{"formula": "tetragonal Hf2TaC3", "sg": "I4/mmm, #139", "xc": "DFT (PBEsol)", "volume of the conventional unit cell [Å³]": 141.6, "number of formula units Z": 2}
{"formula": "orthorhombic NbW2Si6", "sg": "C222, #21", "xc": "PET-MAD-S 1.6 (machine-learned potential)", "unit cell volume (Z = 2) [Å³]": 245.2}
{"formula": "hexagonal RhSn", "sg": "P63/mmc, #194", "xc": "DFT (PBEsol)", "cell volume [Å³]": 75.10, "number of atoms in the cell": 4, "volume per atom [Å³]": 18.78}
{"formula": "tetragonal Rb3VNF5", "sg": "I4/m, #87", "xc": "r²SCAN+U", "cell volume [Å³]": 774.8, "number of formula units Z": 4, "volume per atom [Å³]": 19.37}
{"formula": "FrRbMnF5", "sg": "Pmmm", "xc": "Hartree-Fock", "volume of the conventional unit cell (Z = 1) [Å³]": 184.5}
{"formula": "1T-HfS2", "xc": "PET-OMAD-S+D3(BJ) (machine-learned potential)", "volume of the unit cell (Z = 1) [Å³]": 60.76}
{"formula": "tetragonal ZnPd5As", "sg": "P4/mmm, #123", "xc": "r2SCAN meta-GGA", "unit-cell volume (7 atoms) [Å³]": 107.6, "volume per atom [Å³]": 15.37}
{"formula": "tetragonal RbGaTe2", "sg": "I4/mcm, #140", "xc": "r²SCAN+rVV10", "unit cell volume (16 atoms) [Å³]": 536.8}
{"formula": "trigonal Ti3VAl2C2", "sg": "P3m1, #156", "xc": "HSE06 hybrid DFT", "conventional cell volume [Å³]": 104.7, "number of atoms in the cell": 8}
{"formula": "hexagonal RuPt2CoGe2", "sg": "P-6m2, #187", "xc": "DFT (PBEsol)", "conventional cell volume (Z = 1) [Å³]": 82.48, "volume per atom [Å³]": 13.75}
{"formula": "rhombohedral BaPd4O8", "sg": "R-3m, #166", "xc": "r2SCAN meta-GGA", "unit cell volume (hexagonal axes) [Å³]": 625.8, "number of formula units Z": 3, "volume per atom [Å³]": 16.05}
{"formula": "palmierite-type Ba3V2O8", "xc": "r²SCAN+U", "volume of the unit cell (hexagonal axes, Z = 3) [Å³]": 620.1, "volume per atom [Å³]": 15.90}
{"formula": "tetragonal ZrNi2B2", "sg": "I4/mmm, #139", "xc": "r2SCAN meta-GGA", "volume of the unit cell [Å³]": 102.9, "number of atoms in the cell": 10}
{"formula": "trigonal InGaPAs", "sg": "P3m1, #156", "xc": "GFN1-xTB (tight binding)", "cell volume [Å³]": 196.5, "number of formula units Z": 2}
{"formula": "trigonal PbSi3C2Ge2", "sg": "P3m1, #156", "xc": "rVV10", "cell volume [Å³]": 137.3, "number of formula units Z": 1}
{"formula": "BaAl2ZrO6", "sg": "P4/mmm", "xc": "MACE-MPA-0+D3(BJ) (machine-learned potential)", "unit cell volume (Z = 1) [Å³]": 106.4}
{"formula": "InSe", "sg": "C2/m", "xc": "r²SCAN+D3(BJ)", "cell volume V (8 atoms) [Å³]": 237.6}
{"formula": "orthorhombic Ge7Si3", "sg": "Imm2, #44", "xc": "HSE06 hybrid DFT", "unit cell volume (20 atoms) [Å³]": 439.8, "volume per atom [Å³]": 21.99}
{"formula": "B1 ZnO", "xc": "PBE+U", "unit cell volume [Å³]": 81.52, "number of formula units Z": 4}
{"formula": "orthorhombic Cu2RuO5", "sg": "Imma, #74", "xc": "r2SCAN meta-GGA", "unit cell volume (32 atoms) [Å³]": 404.2}
{"formula": "orthorhombic SnPbZrNbO6", "sg": "Imm2, #44", "xc": "DFT (PBEsol)", "conventional cell volume [Å³]": 277.5, "number of formula units Z": 2}
{"formula": "tetragonal VInSn4", "sg": "P4/mcc, #124", "xc": "r2SCAN meta-GGA", "unit-cell volume [Å³]": 291.7, "number of atoms in the cell": 12}
{"formula": "TiSi2O6", "sg": "C222", "xc": "DFT-LDA", "volume of the unit cell (Z = 2) [Å³]": 274.4}
{"formula": "orthorhombic NbMoS4", "sg": "Pmmn, #59", "xc": "rev-vdW-DF2", "volume of the unit cell [Å³]": 223.5, "number of atoms in the cell": 12}
{"formula": "trigonal TiWCN", "sg": "P3m1, #156", "xc": "DFT (PBE)", "cell volume V (Z = 1) [Å³]": 41.34}
{"formula": "monoclinic Li(H2SeO3)(HSeO3)", "sg": "Pc, #7", "xc": "rVV10", "volume of the unit cell [Å³]": 262.3, "number of atoms in the cell": 24, "volume per atom [Å³]": 10.93}
{"formula": "monoclinic Cu3In2AlO6", "sg": "C2/m, #12", "xc": "PET-OMat-S (machine-learned potential)", "conventional cell volume (Z = 2) [Å³]": 306.4, "volume per atom [Å³]": 12.77}
{"formula": "rhombohedral NOF3", "sg": "R3m, #160", "xc": "r²SCAN+rVV10", "cell volume V (hexagonal axes, Z = 3) [Å³]": 207.3, "volume per atom [Å³]": 13.82}
{"formula": "tetragonal Ti2ZrC3", "sg": "I4/mmm, #139", "xc": "DFT (PBEsol)", "volume of the conventional unit cell [Å³]": 131.4, "number of atoms in the cell": 12, "volume per atom [Å³]": 10.95}
{"formula": "orthorhombic InAl3PAs3", "sg": "Pmm2, #25", "xc": "DFT (PBEsol)", "cell volume V [Å³]": 187.7, "number of formula units Z": 1, "volume per atom [Å³]": 23.46}
{"formula": "rhombohedral RbIrF6", "sg": "R-3, #148", "xc": "r2SCAN meta-GGA", "cell volume (hexagonal axes, Z = 3) [Å³]": 378.7, "volume per atom [Å³]": 15.78}
{"formula": "triclinic Mg(H5O2)F3·4H2O", "sg": "P-1, #2", "xc": "r²SCAN+D3", "cell volume V (Z = 1) [Å³]": 181.7, "volume per atom [Å³]": 7.900}